Simulation summary

At the HSE06 with spin–orbit coupling level, Bi2Sr4O (#107) shows an undoped electrical conductivity over relaxation time along the a axis at 600 K of 0.00072 ×10¹⁸ per Ω m s, an undoped electrical conductivity over relaxation time along the a axis at 900 K of 0.023 ×10¹⁸ per Ω m s, an undoped electrical conductivity over relaxation time along the c axis at 600 K of 0.00017 ×10¹⁸ per Ω m s and an undoped electrical conductivity over relaxation time along the c axis at 900 K of 0.0063 ×10¹⁸ per Ω m s. At the DFT (r2SCAN) level, the 121Sb Mössbauer resonance in AuPd6Sb (#187) shows an isomeric shift of Sb referred to InSb of 0.98 mm/s, a Sb quadrupole coupling constant of 0.63 mm/s, a principal EFG component V_zz at the Sb site of -1.44 ×10²¹ V/m² and a (V_xx − V_yy)/V_zz at the Sb site of 0.00. At the DFT (r2SCAN) level, Nb3Mn2Co7 (R-3m) shows an elastic shear modulus of 75.2 GPa, an E of 195 GPa, a lateral contraction ratio ν of 0.29, a D_calc of 8.51 g/cm3, a bulk modulus under hydrostatic loading of 156 GPa and a universal anisotropy index (5G_V/G_R + K_V/K_R − 6) of 0.13. According to PBEsol+DMFT, NbZrTa2Si2 (Fmm2) has a max. long-lived d moment (PM state) of 0.102 Bohr magnetons, a maximum equal-time d-shell moment of 1.737 Bohr magnetons and a mass enhancement factor of 1.031.